We ran HSE06 on AgCo₄ (R3̄m) (remark: doubtful: it includes the strain energy of another functional's geometry) and found that its E_f is 0.13 eV/atom.
We ran r²SCAN on La2Pd5Zn2 (P4/mmm) and found that its wavelength of the reflectance dip is 570 nm and its R at the reflectance dip is 43 %.